Computed values

Li3Sr2NbN4 (space group Pnnm) was studied in r²SCAN, where its bulk-to-shear modulus ratio equals 1.69, its longitudinal wave velocity equals 6.24 km/s, its sound velocity vT (shear mode) equals 3.59 km/s, its mean acoustic wave velocity equals 3.98 km/s, its Debye temperature θD equals 497 K and its theoretical minimum κL equals 1.3 W/(m·K). Mn4Fe2GeSi (space group P-4m2) was studied in r²SCAN (remark: metallic, and in good metals electrons carry most of the heat), where its bulk-to-shear modulus ratio equals 1.72, its longitudinal wave velocity equals 5.28 km/s, its sound velocity vT (shear mode) equals 3.02 km/s, its mean acoustic wave velocity equals 3.36 km/s, its Debye temperature θD equals 432 K and its theoretical minimum κL equals 1.2 W/(m·K). Within r²SCAN+rVV10, Sn3Te3Se (space group P21/m) (remark: metallic, and in good metals electrons carry most of the heat) is found to have a bulk-to-shear modulus ratio of 2.06, a longitudinal wave velocity of 3.18 km/s, a sound velocity vT (shear mode) of 1.73 km/s, a mean acoustic wave velocity of 1.93 km/s, a Debye temperature θD of 183 K and a theoretical minimum κL of 0.37 W/(m·K). Ca2P2O7 (space group C2/m) was studied in r²SCAN, where its bulk-to-shear modulus ratio equals 2.13, its longitudinal wave velocity equals 7.41 km/s, its sound velocity vT (shear mode) equals 3.99 km/s, its mean acoustic wave velocity equals 4.45 km/s, its Debye temperature θD equals 563 K and its theoretical minimum κL equals 1.5 W/(m·K).